AM05 run on CsCl-type FeSi finished: unit-cell volume = 20.29 Å³, number of atoms in the cell = 2
DFT (r2SCAN) run on ZnCdAs2O7 (space group P1) finished: cell volume V (11 atoms) = 140.0 Å³
DFT (r2SCAN) run on orthorhombic Ba2Ti3TaAs4O2 (space group Pmma) finished: cell volume V = 491.3 Å³, number of atoms in the cell = 24
DFT-PBEsol run on orthorhombic HfSi3O8 (space group Immm) finished: cell volume = 216.9 Å³, number of formula units Z = 2
PET-MAD-S 1.6 (machine-learned potential) run on IrRu7 (space group Fm-3m) finished: unit cell volume (Z = 4) = 437.4 Å³
DFT (r2SCAN) run on Ag7Cu3 (space group P4mm) finished: unit-cell volume (10 atoms) = 155.3 Å³, volume per atom = 15.54 Å³
r2SCANh run on Zr4WMo7O32 (space group P1) finished: unit-cell volume (44 atoms) = 570.7 Å³, volume per atom = 12.97 Å³
DFT (r2SCAN) run on cubic Cs2CdFe(CN)6 (space group Fm-3m) finished: volume of the unit cell = 1229 Å³, number of formula units Z = 4
r2SCAN+rVV10 run on monoclinic Ba5GaAt5 (space group C2/m) finished: cell volume (22 atoms) = 1095 Å³, volume per atom = 49.77 Å³
DFT-PBE run on monoclinic MnSi2P4 (space group Cm) finished: cell volume = 222.0 Å³, number of atoms in the cell = 14
PBEsol+D3 run on beta-BeO finished: cell volume (Z = 4) = 57.49 Å³
SevenNet-l3i5 (machine-learned potential) run on tetragonal MgVGe (space group P4/nmm) finished: cell volume V (6 atoms) = 101.9 Å³, volume per atom = 16.98 Å³
BEEF-vdW run on hexagonal Fe2BP3O12 (space group P63/m) finished: unit cell volume = 433.1 Å³, number of atoms in the cell = 36
DFT-PBE run on tetragonal TmIrPtSi2 (space group P4/nmm) finished: unit-cell volume (10 atoms) = 167.9 Å³
hybrid DFT (HSE06) run on tetragonal In2PdNi (space group P4/mmm) finished: unit-cell volume = 65.62 Å³, number of atoms in the cell = 4, volume per atom = 16.41 Å³
DFT (r2SCAN) run on hexagonal Pd6Si2B (space group P-62m) finished: unit cell volume = 118.6 Å³, number of formula units Z = 1
hybrid DFT (HSE06) run on monoclinic Ag2LuGaSe2Te2 (space group C2) finished: conventional cell volume (16 atoms) = 486.9 Å³
DFT-PBEsol run on Na2Ta4O11 (space group R-3c) finished: volume of the unit cell (hexagonal axes) = 1226 Å³, number of formula units Z = 6
DFT (r2SCAN) run on orthorhombic Mn5Pd (space group Pmmm) finished: volume of the conventional unit cell (Z = 1) = 67.66 Å³
HISS run on hexagonal Hf6SnBi2 (space group P-62m) finished: volume of the unit cell (Z = 1) = 203.7 Å³, volume per atom = 22.63 Å³
DFT (r2SCAN) run on orthorhombic Hf2NbN3 (space group Cmcm) finished: conventional cell volume (Z = 4) = 272.4 Å³
PET-OMat-S (machine-learned potential) run on monoclinic Ta4Pd4AgAu3 (space group C2) finished: unit-cell volume = 396.8 Å³, number of atoms in the cell = 24
TM run on tetragonal AgAlTe2 (space group I-42d) finished: volume of the conventional unit cell = 478.2 Å³, number of formula units Z = 4
DFT-PBE run on cubic GaSb (space group Pm-3m) finished: volume of the conventional unit cell (Z = 1) = 47.16 Å³